When ScRuSb (I4/mmm) is calculated with GGA-PBEsol, the V/N is 19 Å^3/atom. When epsilon-Fe3N is calculated with GGA-PBE, the D_calc is 7.48 g/cm^3, the ΔE vs. competing phases is 1 meV/atom, the crystal binding energy relative to isolated atoms is 5.07 eV/atom and the DOS at the Fermi level is 0.72 per eV per atom. Experimentally, Fe3N (P6322) has a density of 7.353 g/cm³ (X-ray density). We ran r²SCAN on La5S8I15 (Cm) and found that its ΔE vs. competing phases is 17 meV/atom. We ran r²SCAN on Ac3ScO6 (P2_1/c) (remark: without LO-TO splitting) and found that its highest phonon wavenumber at q = 0 (without LO–TO splitting) is 588 cm⁻¹. When Ac2PdGe (Fm-3m) is calculated with r²SCAN, the D_calc is 9.16 g/cm^3, the ΔE vs. competing phases is 139 meV/atom, the crystal binding energy relative to isolated atoms is 4.49 eV/atom and the DOS at the Fermi level is 0.201 per eV per atom. When ScInN2 (P3m1) is calculated with GGA-PBE (remark: without LO-TO splitting), the highest phonon wavenumber at q = 0 (without LO–TO splitting) is 549 cm⁻¹. When Na2ZnSe2 (Ibam) is calculated with an independent-particle absorption spectrum (r2SCAN+rVV10, shifted to HSE06's gap), the IPA optical dielectric constant is 4.80, the Abbe number (ν_d) is 12.2, the variation of the optical absorption onset with polarisation is 0.09 eV and the computed optical absorption edge minus bandgap is 0.04 eV. We ran GGA-PBEsol on In2AlN3 (Imm2) (at the lattice parameters of Ga2AlN3) and found that its ⟨d_NN⟩ is 1.851 Å and its average distance from the In site to its 4 nearest neighbors is 2.014 Å. When Sr2GdMoO6 (P2_1/c) is calculated with r2SCAN+U, the max. AM spin splitting is 0.04 eV, the avg. altermagnetic splitting ΔE_avg is 0.014 eV and the energy by which the lowest altermagnetic ordering is favored over its best non-AM competitor is -2.0 meV per magnetic atom. We ran GGA-PBEsol on L12 ScIn3 (at the lattice parameters of YIn3) and found that its DOS within ~0.2 eV of E_F is 0.500 states/eV per atom and its Fermi velocity averaged over the Fermi surface is 6.305 10⁵ m/s. When AlMoO4 (C2/m) is calculated with DFT-LDA (remark: without LO-TO splitting), the highest phonon wavenumber at q = 0 (without LO–TO splitting) is 873 cm⁻¹. We ran r2SCAN+rVV10 on PbGe2Br3Cl3 (P1) and found that its static dielectric constant is 18. When Au (Fm-3m) (12 GPa) is calculated with PET-OMAD-S (machine-learned potential), the polycrystalline P-wave velocity is 3.586 km/s, the polycrystalline shear wave velocity is 1.203 km/s and the Debye temperature derived from elastic moduli is 162.0 K. When Au (Fm-3m) at ambient pressure is measured, the longitudinal speed of sound is 3240 m/s (293 K, hard drawn), the transverse speed of sound is 1.2 km/s (approximate) and the Debye temperature is 162 K (calorimetric, limit T to 0 K). When Li3VO4 (P6_3mc) is calculated with r²SCAN, the D_calc is 2.70 g/cm^3, the ΔE vs. competing phases is -149 meV/atom and the crystal binding energy relative to isolated atoms is 5.15 eV/atom. We ran GW (G0W0 from PBE) on NaNO3 (R3m) and found that its computed smallest direct gap is 6.819 eV. We ran GGA-PBEsol on the point defect Bi(Mg) in MgF2 (Imma) (sublattice concentration 1/8) and found that its net magnetic moment of the simulation cell (spin only) is 1 μB and its maximum atom-resolved spin moment is 0.323 μB. When ZrZnGa2 (P4/mmm) is calculated with r²SCAN, the V/N is 17 Å^3/atom. We ran PET-OMAD-S (machine-learned potential) on NaGe3 (Pm-3m) and found that its polycrystalline P-wave velocity is 3.845 km/s, its polycrystalline shear wave velocity is 1.927 km/s and its Debye temperature derived from elastic moduli is 242.2 K. We ran PET-OMAD-S (machine-learned potential) on BeCu (R-3m) and found that its compression modulus is 137 GPa. When a nanosheet of PbTiCl6 (R3) (2 monolayers) is calculated with PET-MAD-S 1.6+D3(BJ) (machine-learned potential), the energy of cleavage is 0.2 J/m^2. We ran HSE on AgI2 (R-3m) and found that its computed bandgap is 1.1 eV. When HfZr2N3 (P-3m1) is calculated with PBEsol with the coupling to phonons, the Sommerfeld coefficient is 7.52 mJ/(mol K²). We ran HSE06@PBE on antifluorite Li2Te (Fm-3m) (at 1.5 GPa) and found that its computed smallest direct gap is 4.243 eV. We ran r²SCAN on the (0001) surface of HfZrO2 (P-6) and found that its γ_surf is 2.2 J/m^2.